Simulation summary

We ran r2SCAN+rVV10 on rhombohedral Ce1 S2 Tl1 [R$\bar{3}$m] and found that its 300 K effective density of valence-band states N$_V$ is 2.2e+21 cm^-3, its valence-band separation E$_{v1}$ − E$_{v2}$ within the VBM spin channel is 1.58 eV and its energy separation between the spin-up and spin-down valence-band maxima is 1.09 eV.
We ran r2SCAN+U on monoclinic Cl6 Cr1 Na2 [P2$_1$/c] and found that its 300 K effective density of valence-band states N$_V$ is 4.4e+20 cm^-3, its valence-band separation E$_{v1}$ − E$_{v2}$ within the VBM spin channel is 0.00 eV and its energy separation between the spin-up and spin-down valence-band maxima is 0.13 eV.
When rhombohedral Bi2 Ca1 Ga1 O6 [R3] is calculated with r2SCAN meta-GGA, the 300 K effective density of valence-band states N$_V$ is 8.8e+20 cm^-3, the valence-band separation E$_{v1}$ − E$_{v2}$ within the VBM spin channel is 0.34 eV and the energy separation between the spin-up and spin-down valence-band maxima is 0.27 eV.
We ran r2SCAN+U+rVV10 on Cs2CrCl4 [Cmce] and found that its 300 K effective density of valence-band states N$_V$ is 3.8e+20 cm^-3, its valence-band separation E$_{v1}$ − E$_{v2}$ within the VBM spin channel is 0.16 eV and its energy separation between the spin-up and spin-down valence-band maxima is 2.44 eV.
We ran r2SCAN+U on triclinic Fe1 O8 S2 [P1] and found that its 300 K effective density of valence-band states N$_V$ is 3.6e+20 cm^-3, its valence-band separation E$_{v1}$ − E$_{v2}$ within the VBM spin channel is 0.01 eV and its energy separation between the spin-up and spin-down valence-band maxima is 0.21 eV.
We ran r2SCAN+U on GdCo3O6 [C2/m] and found that its 300 K effective density of valence-band states N$_V$ is 4.9e+20 cm^-3, its valence-band separation E$_{v1}$ − E$_{v2}$ within the VBM spin channel is 0.13 eV and its energy separation between the spin-up and spin-down valence-band maxima is 0.03 eV.
When CsTiSnCl6 [C2] is calculated with r2SCAN+U+rVV10, the 300 K effective density of valence-band states N$_V$ is 3.4e+20 cm^-3, the valence-band separation E$_{v1}$ − E$_{v2}$ within the VBM spin channel is 0.59 eV and the energy separation between the spin-up and spin-down valence-band maxima is 0.62 eV.
When orthorhombic Ca2 Cu1 F6 [Cmce] is calculated with r2SCAN meta-GGA, the 300 K effective density of valence-band states N$_V$ is 1.2e+21 cm^-3, the valence-band separation E$_{v1}$ − E$_{v2}$ within the VBM spin channel is 0.00 eV and the energy separation between the spin-up and spin-down valence-band maxima is 0.24 eV.
We ran r2SCAN+rVV10 on C9H13ClCuN2O3 [P21] and found that its 300 K effective density of valence-band states N$_V$ is 7.1e+20 cm^-3, its valence-band separation E$_{v1}$ − E$_{v2}$ within the VBM spin channel is 0.00 eV and its energy separation between the spin-up and spin-down valence-band maxima is 0.26 eV.
We ran r2SCAN+U on triclinic Co1 Cs1 F6 V1 [P$\bar{1}$] and found that its 300 K effective density of valence-band states N$_V$ is 1.9e+21 cm^-3, its valence-band separation E$_{v1}$ − E$_{v2}$ within the VBM spin channel is 0.02 eV and its energy separation between the spin-up and spin-down valence-band maxima is 0.00 eV.
We ran r2SCAN meta-GGA on monoclinic F6 K2 Pd1 Rb1 [P2$_1$/c] and found that its 300 K effective density of valence-band states N$_V$ is 1.3e+21 cm^-3, its valence-band separation E$_{v1}$ − E$_{v2}$ within the VBM spin channel is 0.00 eV and its energy separation between the spin-up and spin-down valence-band maxima is 1.17 eV.
We ran r2SCAN+U on rhombohedral Ba1 F6 Mn1 [R$\bar{3}$m] and found that its 300 K effective density of valence-band states N$_V$ is 4.3e+20 cm^-3, its valence-band separation E$_{v1}$ − E$_{v2}$ within the VBM spin channel is 0.17 eV and its energy separation between the spin-up and spin-down valence-band maxima is 0.08 eV.
We ran r2SCAN meta-GGA on LaAl2CmO6 [Imm2] and found that its 300 K effective density of valence-band states N$_V$ is 2.2e+19 cm^-3, its valence-band separation E$_{v1}$ − E$_{v2}$ within the VBM spin channel is 0.12 eV and its energy separation between the spin-up and spin-down valence-band maxima is 0.70 eV.
When trigonal Al1 Eu1 O6 Te1 [P312] is calculated with r2SCAN meta-GGA, the 300 K effective density of valence-band states N$_V$ is 2.7e+20 cm^-3, the valence-band separation E$_{v1}$ − E$_{v2}$ within the VBM spin channel is 0.03 eV and the energy separation between the spin-up and spin-down valence-band maxima is 0.35 eV.
We ran r2SCAN+U on rhombohedral Co2 Cr1 Fe3 O24 P6 [R3] and found that its 300 K effective density of valence-band states N$_V$ is 3.2e+20 cm^-3, its valence-band separation E$_{v1}$ − E$_{v2}$ within the VBM spin channel is 0.01 eV and its energy separation between the spin-up and spin-down valence-band maxima is 0.16 eV.
We ran r2SCAN+U on orthorhombic Ba1 Co4 Lu1 O7 [Pna2$_1$] and found that its 300 K effective density of valence-band states N$_V$ is 5.9e+20 cm^-3, its valence-band separation E$_{v1}$ − E$_{v2}$ within the VBM spin channel is 0.00 eV and its energy separation between the spin-up and spin-down valence-band maxima is 0.07 eV.
We ran r2SCAN meta-GGA on monoclinic Ag2 F6 Ir1 [C2/m] and found that its 300 K effective density of valence-band states N$_V$ is 9.1e+19 cm^-3 and its valence-band separation E$_{v1}$ − E$_{v2}$ within the VBM spin channel is 0.20 eV.
When monoclinic Cl6 K1 Mn1 Ti1 [C2/c] is calculated with r2SCAN+U+rVV10, the 300 K effective density of valence-band states N$_V$ is 4.4e+20 cm^-3, the valence-band separation E$_{v1}$ − E$_{v2}$ within the VBM spin channel is 0.00 eV and the energy separation between the spin-up and spin-down valence-band maxima is 1.90 eV.
When monoclinic Fe1 O6 Pu1 Sr2 [P2$_1$/c] is calculated with r2SCAN+U, the 300 K effective density of valence-band states N$_V$ is 7.7e+19 cm^-3, the valence-band separation E$_{v1}$ − E$_{v2}$ within the VBM spin channel is 0.01 eV and the energy separation between the spin-up and spin-down valence-band maxima is 1.32 eV.
When rhombohedral Bi1 K4 Np3 S8 [R$\bar{3}$m] is calculated with r2SCAN+rVV10, the 300 K effective density of valence-band states N$_V$ is 1.1e+20 cm^-3, the valence-band separation E$_{v1}$ − E$_{v2}$ within the VBM spin channel is 0.00 eV and the energy separation between the spin-up and spin-down valence-band maxima is 2.03 eV.
We ran r2SCAN+U on monoclinic Ba1 F7 Mn1 V1 [C2/c] and found that its 300 K effective density of valence-band states N$_V$ is 9.2e+20 cm^-3, its valence-band separation E$_{v1}$ − E$_{v2}$ within the VBM spin channel is 0.00 eV and its energy separation between the spin-up and spin-down valence-band maxima is 2.77 eV.
When UH4C8O6 [P-1, no. 2] is calculated with r2SCAN+rVV10, the 300 K effective density of valence-band states N$_V$ is 2.1e+20 cm^-3 and the energy spacing of the two uppermost valence bands is 0.33 eV.
We ran r2SCAN+rVV10 on rhombohedral Br2 F1 Np1 [R3m] and found that its 300 K effective density of valence-band states N$_V$ is 8.4e+20 cm^-3, its valence-band separation E$_{v1}$ − E$_{v2}$ within the VBM spin channel is 0.00 eV and its energy separation between the spin-up and spin-down valence-band maxima is 1.91 eV.
When trigonal Ac1 Mg1 O6 Pu1 [P312] is calculated with r2SCAN meta-GGA, the 300 K effective density of valence-band states N$_V$ is 8.2e+19 cm^-3, the valence-band separation E$_{v1}$ − E$_{v2}$ within the VBM spin channel is 0.44 eV and the energy separation between the spin-up and spin-down valence-band maxima is 0.00 eV.